DFT results

rhombohedral Hg$_{4}$Zn$_{3}$Se$_{2}$Te$_{5}$ [R3m, No. 160]; PET-OMAD-S (machine-learned potential); cell volume (hexagonal axes) 1263 Å³; number of formula units Z 3; volume per atom 30.07 Å³
cubic Ir$_{2}$ZnGa [Fm-3m, No. 225]; rSCAN; volume of the conventional unit cell 218.7 Å³; number of formula units Z 4; volume per atom 13.67 Å³
trigonal Li$_{2}$Ag$_{4}$Te$_{3}$ [P-3m1, No. 164]; r2SCAN+D4; cell volume 213.7 Å³; number of atoms in the cell 9
LaZn3 [Cmcm]; DFT-PBE; volume of the conventional unit cell 343.7 Å³; number of formula units Z 4
monoclinic Tb$_{6}$OsIr [P2$_{1}$/m, No. 11]; DFT (r2SCAN); unit cell volume 428.6 Å³; number of atoms in the cell 16
Cs2CuRhI6 [Fm-3m]; DFT (r2SCAN); volume of the unit cell 1427 Å³; number of formula units Z 4
Hf3TiSe8 [P2/m]; HSE06+D3; unit cell volume (12 atoms) 296.5 Å³
tetragonal AuIn$_{3}$Sb$_{2}$Te$_{2}$ [P-4m2, No. 115]; PET-MAD-S 1.6 (machine-learned potential); conventional cell volume (Z = 1) 272.9 Å³